First-principles data

Q: What does DFT (r2SCAN) give for Co2Si2Ge (space group P-3m1) (on the lattice of Co2Ga2Ge)?
A: The resistivity times mean free path, ρλ (along c) is 39.49 10⁻¹⁶ Ω m².